Computed values

compound; functional; remark; total dielectric constant (electronic + ionic)
amorphous Ti65Hf25Y10 oxide; DFT (r2SCAN); a learned potential made the glass; 25.431
melt-quenched amorphous Y-Lu-O (cation ratio Y:Lu = 64:36); DFT (r2SCAN); a learned potential made the glass; 17.387
amorphous Si59Y21Al10B10 oxide; DFT (r2SCAN); a learned potential made the glass; 6.96
melt-quenched amorphous aluminum silicon titanium oxide (Si/(Al+Si+Ti) = 0.22, Ti/(Al+Si+Ti) = 0.18); DFT (r2SCAN); a learned potential made the glass; 8.863
melt-quenched amorphous Se-Ge-As (25 at.% Ge and 22 at.% As, balance Se); DFT (r2SCAN); a learned potential made the glass; 10.829
melt-quenched amorphous SiYON (28.1 at.% Si, 10.4 at.% Y, 40.6 at.% O and 20.9 at.% N); DFT (r2SCAN); a learned potential made the glass; 9.243
melt-quenched amorphous gallium magnesium oxide (Mg/(Ga+Mg) = 0.25); DFT (r2SCAN); a learned potential made the glass; 10.137
melt-quenched amorphous hafnium tantalum barium oxide (Ta/(Hf+Ta+Ba) = 0.34, Ba/(Hf+Ta+Ba) = 0.1); DFT (r2SCAN); a learned potential made the glass; 18.221
melt-quenched amorphous HfZrSrON (21.8 at.% Hf, 14 at.% Zr, 3.1 at.% Sr, 33.6 at.% O and 27.5 at.% N); DFT (r2SCAN); a learned potential made the glass; 26.755
melt-quenched amorphous zinc tin gallium indium oxide (Sn/(Zn+Sn+Ga+In) = 0.19, Ga/(Zn+Sn+Ga+In) = 0.12, In/(Zn+Sn+Ga+In) = 0.12); DFT (r2SCAN); a learned potential made the glass; 14.771
melt-quenched amorphous germanium zirconium aluminum oxide (Zr/(Ge+Zr+Al) = 0.3, Al/(Ge+Zr+Al) = 0.18); DFT (r2SCAN); a learned potential made the glass; 10.9
melt-quenched amorphous zinc indium gallium tin oxide (In/(Zn+In+Ga+Sn) = 0.22, Ga/(Zn+In+Ga+Sn) = 0.16, Sn/(Zn+In+Ga+Sn) = 0.09); DFT (r2SCAN); a learned potential made the glass; 12.8